{"formula": "ZrTiOSe", "sg": "P-6m2, hexagonal", "xc": "LDA", "density of states within about 0.2 eV of the Fermi energy [states/eV per atom]": 0.677}
{"formula": "SrIrTeO6", "sg": "P-31c", "xc": "r²SCAN", "net magnetization [μ_B/atom]": 0.00}
{"formula": "C15 CaAl2(111) surface", "sg": "Fd-3m, cubic", "case": "3 Al termination above Ca", "xc": "r²SCAN", "vacuum work function [eV]": 4.39}
{"formula": "K2ReI4Cl2", "sg": "C2/m", "xc": "r2SCAN+rVV10", "calculated band gap [eV]": 1.44}
{"formula": "SrRuSi2", "sg": "P2_1/m, monoclinic", "xc": "r²SCAN", "remark": "metallic, and in good metals electrons carry most of the heat", "bulk/shear modulus ratio": 1.80, "longitudinal wave speed cL [km s⁻¹]": 5.91, "speed of sound (transverse waves) [km s⁻¹]": 3.34, "average sound speed v_avg [km s⁻¹]": 3.71, "Debye characteristic temperature [K]": 412, "minimum lattice contribution to the thermal conductivity [W m⁻¹ K⁻¹]": 0.97}
{"formula": "α-SnSe", "case": "fluorine-for-selenium substitution (F_Se), in the growth that favours it most", "xc": "r2SCAN+rVV10 with HSE06 band edges", "remark": "further charges may be stable", "E_form at the VBM (q = +1) [eV]": 0.30, "E_form at the VBM (q = -1) [eV]": 2.23}
{"formula": "MgNiFe4O8", "sg": "R3m", "xc": "r2SCAN+U", "main component Vzz of the EFG tensor at Mg [×10²¹ V/m²]": 0.13, "Mg-site field-gradient asymmetry parameter": 0.00, "absolute value of eQV_zz/h at the magnesium nucleus [MHz]": 0.626, "highest Mg NQR frequency [MHz]": 0.188, "main component Vzz of the EFG tensor at Ni [×10²¹ V/m²]": 1.08, "Ni-site field-gradient asymmetry parameter": 0.00}
{"formula": "TaV2Sb", "sg": "P4_2/mmc, tetragonal", "xc": "r²SCAN", "Drude plasma energy ħΩ_p [eV]": 1.91, "Fermi-surface rms average of vF [×10⁵ m/s]": 2.61, "electrical resistivity times electron MFP [×10⁻¹⁶ Ω m²]": 37.5, "minimum unscreened plasma frequency [eV]": 1.89, "highest plasma frequency ωp in any direction [eV]": 1.93, "ρ × λ (best axis) [×10⁻¹⁶ Ω m²]": 37.0}
{"formula": "Zr2Ag2Al", "sg": "Cmmm", "xc": "r²SCAN", "colour parameter L*": 79, "CIELAB a*": 0.00, "b* value": -1, "chroma (C*ab)": 1}
{"formula": "Pr3Sn(111) surface", "sg": "Pm-3m, cubic", "xc": "r²SCAN", "vacuum work function [eV]": 3.26}
{"formula": "ZrRhIn2", "sg": "Cmcm, orthorhombic", "xc": "r²SCAN", "worst-axis ρ0λ [×10⁻¹⁶ Ω m²]": 50.5}
{"formula": "Ag2InGaSe4", "sg": "I-4", "case": "interstitial H, in the growth that favours it most", "xc": "r2SCAN+rVV10 with HSE06 band edges", "remark": "further charges may be stable", "E_form at the VBM (q = +1) [eV]": 0.77, "E_form at the VBM (q = -1) [eV]": 3.11}
{"formula": "Dy5B2C5", "sg": "P4/ncc", "xc": "r²SCAN", "main component Vzz of the EFG tensor at B [×10²¹ V/m²]": -3.00, "B-site field-gradient asymmetry parameter": 0.01, "absolute value of eQV_zz/h at the boron nucleus [MHz]": 2.94, "highest B NQR frequency [MHz]": 1.47}
{"formula": "PbCrF6", "sg": "R-3m, rhombohedral", "xc": "SevenNet-0 (machine-learned potential)", "lowest zone-centre optic mode frequency (negative when imaginary) [1/cm]": -62.39}
{"formula": "Sc3Pd4In2", "sg": "P-3m1, trigonal", "xc": "r²SCAN", "average atomic basin volume of scandium from Bader analysis [Å^3]": 11.3, "average atomic basin volume of palladium from Bader analysis [Å^3]": 22.0, "average atomic basin volume of indium from Bader analysis [Å^3]": 20.0}
{"formula": "Mn4Co3Po", "sg": "P4mm, tetragonal", "xc": "r²SCAN", "remark": "the magnetic order is undecided", "maximum atomic magnetic moment μ_max [μB]": 3.62, "net magnetization [T]": 0.00, "spin polarization ratio at the Fermi energy (absolute value) [%]": 0.00, "E(lowest non-FM order) − E(FM) [meV per magnetic atom]": -77.4}
{"formula": "Ca2MgPt2Ga3", "sg": "Cm", "xc": "r²SCAN", "main component Vzz of the EFG tensor at Mg [×10²¹ V/m²]": 1.76, "Mg-site field-gradient asymmetry parameter": 0.44, "absolute value of eQV_zz/h at the magnesium nucleus [MHz]": 8.46, "highest Mg NQR frequency [MHz]": 2.45}
{"formula": "MgCd2Te3", "sg": "Cc, monoclinic", "case": "lithium-for-cadmium substitution (Li_Cd), site 4a at 0.0 0.42 0.0, in the growth that favours it most", "xc": "r2SCAN+rVV10 with HSE06 band edges", "formation energy with the Fermi level at midgap [eV]": 0.22}
{"formula": "CsCuPSe3", "sg": "P2_1/c, monoclinic", "xc": "r2SCAN+rVV10 shifted to the HSE06 gap", "calculated optical absorption onset relative to Eg [eV]": 0.39, "E_onset (direct absorption, α = 10/μm) [eV]": 3.28, "direct optical absorption coefficient α at λ = 589 nm [per μm]": 0.00, "η_max of an ideal 0.5 μm thick solar cell (direct transitions only) [%]": 8.1}
{"formula": "BaMgZnV2O8", "sg": "Iba2, orthorhombic", "xc": "r2SCAN shifted to the HSE06 gap", "refractive index along the a axis at 589 nm": 2.05, "refractive index n along [010] at λ = 589 nm": 2.09, "refractive index along the c axis at 589 nm": 2.09}
{"formula": "Cmc21 Si2N2O(110) on P42/nmc HfO2(001)", "xc": "r2SCAN+rVV10 with HSE06 band edges", "VBM of Si2N2O relative to HfO2 [eV]": 1.72, "CBM of Si2N2O relative to HfO2 [eV]": 2.07}
{"formula": "YMgAl", "sg": "P-62m, hexagonal", "xc": "r²SCAN", "net magnetization [μ_B/atom]": 0.00}
{"formula": "GaAlBAs3", "sg": "P3m1, trigonal", "case": "at 2.5 GPa", "xc": "PBEsol", "atomic volume [Å³/atom]": 19.1}
{"formula": "Mg3RhIn", "sg": "C2/m, monoclinic", "xc": "r²SCAN", "absorption cross section per particle volume (C_abs/V) for a small sphere immersed in water, 400 to 700 nm [μm²/μm³]": 16, "absorption cross section per particle volume (C_abs/V) for a small sphere immersed in water, 700 to 1350 nm [μm²/μm³]": 6.2}